Calculated properties

* orthorhombic Y2TiAl intermetallic in Immm, No. 71: r2SCAN unit cell volume 4080 Å³, number of formula units Z 40
* Zr2CuSn in P4/mmm: LDA unit cell volume 73.98 Å³, number of atoms in the cell 4, volume per atom 18.50 Å³
* tetragonal NiCo6Al intermetallic in P4/mmm, No. 123: PBEsol cell volume V 85.42 Å³, number of atoms in the cell 8
* trigonal NiCuIn intermetallic in P3m1, No. 156: r2SCAN volume of the unit cell 170.2 Å³, number of formula units Z 4
* Zn4SnS6 in Cc: PBE volume of the unit cell (Z = 4) 993.2 Å³
* hexagonal LaAlSi (lanthanum aluminum silicide) in P-6m2, No. 187: AM05+SOC cell volume (Z = 1) 66.53 Å³
* orthorhombic SrN6 in Fddd, No. 70: r2SCAN+rVV10 conventional cell volume 815.4 Å³, number of atoms in the cell 56
* CuAu-ordered InCuTe2 in P-4m2: TM unit cell volume 118.0 Å³, number of atoms in the cell 4
* orthorhombic LaAu intermetallic in Cmcm, No. 63: SevenNet-0 (machine-learned potential) unit cell volume (8 atoms) 225.7 Å³
* orthorhombic GaDy4SbS9 in Aea2, No. 41: BEEF-vdW unit cell volume (Z = 8) 2696 Å³
* monoclinic Nb3Co4Ag intermetallic in C2/m, No. 12: PBEsol unit cell volume 219.3 Å³, number of atoms in the cell 16
* monoclinic Zr2Au4Ag3 intermetallic in C2/m, No. 12: r2SCAN unit-cell volume (Z = 2) 328.0 Å³, volume per atom 18.22 Å³
* monoclinic BaMn2Bi2 intermetallic in P2_1/m, No. 11: PBEsol (remark: not the ground state) cell volume (Z = 2) 266.8 Å³
* orthorhombic YV2CoH6 (yttrium vanadium cobalt hydride) in Amm2, No. 38: LDA volume of the conventional unit cell (Z = 2) 152.0 Å³, volume per atom 7.601 Å³
* NiTi6N4 in Cmcm: r2SCAN volume of the conventional unit cell (44 atoms) 480.5 Å³
* triclinic AgCo2InTe6 (silver cobalt indium telluride) in P1, No. 1: r2SCAN+rVV10 conventional cell volume 1060 Å³, number of formula units Z 4